DFT results

compound  space group  system  functional  result
rhombohedral Sr2ScBiO6  R-3  -  r2SCAN+D3(BJ)-ATM  lowest Γ-point phonon frequency excluding acoustic modes (imaginary reported as negative) -34.37 1/cm; relative permittivity εr (electronic contribution, averaged over directions) 4.376; direction-averaged n(0) 2.092; double refraction (ne − no) -0.025
monoclinic SrTa2S6  C2/m  -  r2SCAN+rVV10  second-order elastic constant C46 1.9 GPa
rhombohedral LiTaTeO6  R3  -  hybrid DFT (HSE06)  formation energy from the elements -1.9 eV atom⁻¹
monoclinic potassium tetrathionate  Cc  H_i, in the growth that favours it most  r2SCAN with HSE06 band edges  defect formation energy of the +1 charge state for EF at the valence band edge -0.91 eV; defect formation energy of the 0 charge state for EF at the valence band edge 1.38 eV; defect formation energy of the -1 charge state for EF at the valence band edge 3.99 eV
monoclinic InMoO4F  C2/m  at 3 GPa  DFT-PBEsol  static k value 7
monoclinic LiY3Si2O8F2  C2/c  conduction-band electrons  HSE06 + spin-orbit coupling  highest power factor normalised by the relaxation time at 300 K 3.1 ×10¹⁰ W/(m K² s); highest power factor normalised by the relaxation time at 600 K 6.6 ×10¹⁰ W/(m K² s); highest power factor normalised by the relaxation time at 900 K 9.0 ×10¹⁰ W/(m K² s)
tetragonal Sc3ZrSn2  P-4m2  -  DFT (r2SCAN)  formation energy from the elements -0.6 eV atom⁻¹
tetragonal Si3C5  I-42m  -  DFT (r2SCAN)  mass per unit volume 3.29 g/cm³; energy relative to competing phases 328 meV/atom; E_coh per atom 6.41 eV atom⁻¹